Simulation summary

Q: What does r2SCAN+rVV10 give for amorphous Ge50Se24Te17S9 (remark: a learned potential made the glass)?
A: The density d is 4.88 g/cm^3.

Q: What does r2SCAN give for orthorhombic perovskite barium metaplumbate?
A: The ρ_calc is 8.26 g/cm^3, the energy above the lowest-energy combination of other phases is -30 meV per atom and the crystal binding energy relative to isolated atoms is 4.59 eV/atom.
As measured, BaPbO3 (perovskite type) has a density of 8.352 g/cm³ (X-ray cell volume).

Task: estimate the r2SCAN result for Ti2TaMo in #123.
Answer: ρ_calc 9.277 g/cm^3, nearest-neighbor distance averaged over all atoms 2.745 Å, a-axis length 3.147 Å, lattice constant c 6.733 Å and average Mo-site bond length (8 nearest neighbors) 2.696 Å

Task: estimate the r2SCAN0 result for Sr23Ca8InO32 in #123.
Answer: ρ_calc 4.77 g/cm^3